{"formula": "(SiO2)0.953(La2O3)0.047 glass", "xc": "r2SCAN+rVV10", "remark": "a learned potential made the glass; the cells have voids", "harmonic specific heat at 500 K [J/(g K)]": 0.844, "harmonic specific heat at 600 K [J/(g K)]": 0.898}
{"formula": "In19Ge13Sb19Se49 glass (at.%)", "xc": "r2SCAN+rVV10", "remark": "a learned potential made the glass", "harmonic specific heat at 100 K [J/(g K)]": 0.202, "harmonic specific heat at 150 K [J/(g K)]": 0.233, "harmonic specific heat at 200 K [J/(g K)]": 0.247, "harmonic specific heat at 250 K [J/(g K)]": 0.254, "harmonic specific heat at 300 K [J/(g K)]": 0.258, "harmonic specific heat at 400 K [J/(g K)]": 0.262}
{"formula": "(B2O3)0.527(CaO)0.473 glass", "xc": "r2SCAN+rVV10", "remark": "a learned potential made the glass", "harmonic specific heat at 100 K [J/(g K)]": 0.324, "harmonic specific heat at 150 K [J/(g K)]": 0.482, "harmonic specific heat at 200 K [J/(g K)]": 0.612, "harmonic specific heat at 250 K [J/(g K)]": 0.723, "harmonic specific heat at 300 K [J/(g K)]": 0.817, "harmonic specific heat at 400 K [J/(g K)]": 0.965}
{"formula": "As28Sb10Te38Se24 glass (at.%)", "xc": "r2SCAN+rVV10", "remark": "a learned potential made the glass", "harmonic specific heat at 500 K [J/(g K)]": 0.245, "harmonic specific heat at 600 K [J/(g K)]": 0.246}
{"formula": "Si0.42Al0.23Ba0.23Sr0.12O0.705N0.554 glass", "xc": "r2SCAN+rVV10", "remark": "a learned potential made the glass", "harmonic specific heat at 100 K [J/(g K)]": 0.199, "harmonic specific heat at 150 K [J/(g K)]": 0.291, "harmonic specific heat at 200 K [J/(g K)]": 0.367, "harmonic specific heat at 250 K [J/(g K)]": 0.429, "harmonic specific heat at 300 K [J/(g K)]": 0.479, "harmonic specific heat at 400 K [J/(g K)]": 0.551}
{"formula": "C63H22Si8N7 glass (1.987 g/cm3)", "xc": "r2SCAN+rVV10", "remark": "a learned potential made the glass", "harmonic specific heat at 100 K [J/(g K)]": 0.207, "harmonic specific heat at 150 K [J/(g K)]": 0.375, "harmonic specific heat at 200 K [J/(g K)]": 0.544, "harmonic specific heat at 250 K [J/(g K)]": 0.709, "harmonic specific heat at 300 K [J/(g K)]": 0.865, "harmonic specific heat at 400 K [J/(g K)]": 1.14}
{"formula": "C57Si24B13H6 glass (2.002 g/cm3)", "xc": "r2SCAN+rVV10", "remark": "a learned potential made the glass", "harmonic specific heat at 100 K [J/(g K)]": 0.203, "harmonic specific heat at 150 K [J/(g K)]": 0.382, "harmonic specific heat at 200 K [J/(g K)]": 0.553, "harmonic specific heat at 250 K [J/(g K)]": 0.706, "harmonic specific heat at 300 K [J/(g K)]": 0.839, "harmonic specific heat at 400 K [J/(g K)]": 1.05}
{"formula": "non-crystalline Co75Si15B10 (at.%)", "xc": "r²SCAN", "remark": "a learned potential made the glass; some cells are partly ordered", "harmonic specific heat at 100 K [J/(g K)]": 0.229, "harmonic specific heat at 150 K [J/(g K)]": 0.326, "harmonic specific heat at 200 K [J/(g K)]": 0.383, "harmonic specific heat at 250 K [J/(g K)]": 0.418, "harmonic specific heat at 300 K [J/(g K)]": 0.441, "harmonic specific heat at 400 K [J/(g K)]": 0.466}
{"formula": "Ge7Te38S55 glass (at.%)", "xc": "r2SCAN+rVV10", "remark": "a learned potential made the glass", "harmonic specific heat at 100 K [J/(g K)]": 0.225, "harmonic specific heat at 150 K [J/(g K)]": 0.271, "harmonic specific heat at 200 K [J/(g K)]": 0.297, "harmonic specific heat at 250 K [J/(g K)]": 0.313, "harmonic specific heat at 300 K [J/(g K)]": 0.323, "harmonic specific heat at 400 K [J/(g K)]": 0.334}
{"formula": "Si60C40 glass (2.266 g/cm3)", "xc": "r2SCAN+rVV10", "remark": "a learned potential made the glass", "harmonic specific heat at 500 K [J/(g K)]": 0.971, "harmonic specific heat at 600 K [J/(g K)]": 1.02}
{"formula": "Ga28As36Se36 glass (at.%)", "xc": "r2SCAN+rVV10", "remark": "a learned potential made the glass", "harmonic specific heat at 100 K [J/(g K)]": 0.222, "harmonic specific heat at 150 K [J/(g K)]": 0.271, "harmonic specific heat at 200 K [J/(g K)]": 0.295, "harmonic specific heat at 250 K [J/(g K)]": 0.308, "harmonic specific heat at 300 K [J/(g K)]": 0.315, "harmonic specific heat at 400 K [J/(g K)]": 0.323}
{"formula": "non-crystalline Fe73Hf9P18 (at.%)", "xc": "r²SCAN", "remark": "a learned potential made the glass", "harmonic specific heat at 500 K [J/(g K)]": 0.386, "harmonic specific heat at 600 K [J/(g K)]": 0.390}
{"formula": "(ZrO2)0.761(La2O3)0.087(SiO2)0.152 glass", "xc": "r2SCAN+rVV10", "remark": "a learned potential made the glass", "harmonic specific heat at 100 K [J/(g K)]": 0.181, "harmonic specific heat at 150 K [J/(g K)]": 0.279, "harmonic specific heat at 200 K [J/(g K)]": 0.354, "harmonic specific heat at 250 K [J/(g K)]": 0.409, "harmonic specific heat at 300 K [J/(g K)]": 0.450, "harmonic specific heat at 400 K [J/(g K)]": 0.503}
{"formula": "(ZrO2)0.76(BaO)0.17(TiO2)0.07 glass", "xc": "r2SCAN+rVV10", "remark": "a learned potential made the glass", "harmonic specific heat at 100 K [J/(g K)]": 0.181, "harmonic specific heat at 150 K [J/(g K)]": 0.275, "harmonic specific heat at 200 K [J/(g K)]": 0.346, "harmonic specific heat at 250 K [J/(g K)]": 0.398, "harmonic specific heat at 300 K [J/(g K)]": 0.436, "harmonic specific heat at 400 K [J/(g K)]": 0.482}
{"formula": "amorphous Zr70La30 oxynitride with 20% N", "xc": "r2SCAN+rVV10", "remark": "a learned potential made the glass", "harmonic specific heat at 500 K [J/(g K)]": 0.461, "harmonic specific heat at 600 K [J/(g K)]": 0.474}
{"formula": "Ge48Si16S36 glass (at.%)", "xc": "r2SCAN+rVV10", "remark": "a learned potential made the glass", "harmonic specific heat at 100 K [J/(g K)]": 0.255, "harmonic specific heat at 150 K [J/(g K)]": 0.335, "harmonic specific heat at 200 K [J/(g K)]": 0.384, "harmonic specific heat at 250 K [J/(g K)]": 0.414, "harmonic specific heat at 300 K [J/(g K)]": 0.434, "harmonic specific heat at 400 K [J/(g K)]": 0.456}
{"formula": "Ge28Sb16Te29Se27 glass (at.%)", "xc": "r2SCAN+rVV10", "remark": "a learned potential made the glass", "harmonic specific heat at 100 K [J/(g K)]": 0.195, "harmonic specific heat at 150 K [J/(g K)]": 0.223, "harmonic specific heat at 200 K [J/(g K)]": 0.235, "harmonic specific heat at 250 K [J/(g K)]": 0.242, "harmonic specific heat at 300 K [J/(g K)]": 0.245, "harmonic specific heat at 400 K [J/(g K)]": 0.249}
{"formula": "non-crystalline Co40Fe26B34 (at.%)", "xc": "r²SCAN", "remark": "a learned potential made the glass", "harmonic specific heat at 500 K [J/(g K)]": 0.549, "harmonic specific heat at 600 K [J/(g K)]": 0.563}
{"formula": "(Ta2O5)0.786(ZrO2)0.214 glass", "xc": "r2SCAN+rVV10", "remark": "a learned potential made the glass", "harmonic specific heat at 500 K [J/(g K)]": 0.360, "harmonic specific heat at 600 K [J/(g K)]": 0.374}
{"formula": "Si71H24B5 glass (1.995 g/cm3)", "xc": "r2SCAN+rVV10", "remark": "a learned potential made the glass; the alloy has partly unmixed", "harmonic specific heat at 100 K [J/(g K)]": 0.319, "harmonic specific heat at 150 K [J/(g K)]": 0.500, "harmonic specific heat at 200 K [J/(g K)]": 0.645, "harmonic specific heat at 250 K [J/(g K)]": 0.752, "harmonic specific heat at 300 K [J/(g K)]": 0.830, "harmonic specific heat at 400 K [J/(g K)]": 0.930}
{"formula": "Ge35Te44Se21 glass (at.%)", "xc": "r2SCAN+rVV10", "remark": "a learned potential made the glass", "harmonic specific heat at 500 K [J/(g K)]": 0.250, "harmonic specific heat at 600 K [J/(g K)]": 0.252}
{"formula": "amorphous Sn78Si22 oxide", "xc": "r2SCAN+rVV10", "remark": "a learned potential made the glass", "harmonic specific heat at 100 K [J/(g K)]": 0.165, "harmonic specific heat at 150 K [J/(g K)]": 0.250, "harmonic specific heat at 200 K [J/(g K)]": 0.317, "harmonic specific heat at 250 K [J/(g K)]": 0.370, "harmonic specific heat at 300 K [J/(g K)]": 0.410, "harmonic specific heat at 400 K [J/(g K)]": 0.463}
{"formula": "Ga20Se36S44 glass (at.%)", "xc": "r2SCAN+rVV10", "remark": "a learned potential made the glass", "harmonic specific heat at 500 K [J/(g K)]": 0.427, "harmonic specific heat at 600 K [J/(g K)]": 0.431}
{"formula": "Ge27Te38Se35 glass (at.%)", "xc": "r2SCAN+rVV10", "remark": "a learned potential made the glass", "harmonic specific heat at 100 K [J/(g K)]": 0.192, "harmonic specific heat at 150 K [J/(g K)]": 0.222, "harmonic specific heat at 200 K [J/(g K)]": 0.237, "harmonic specific heat at 250 K [J/(g K)]": 0.245, "harmonic specific heat at 300 K [J/(g K)]": 0.249, "harmonic specific heat at 400 K [J/(g K)]": 0.254}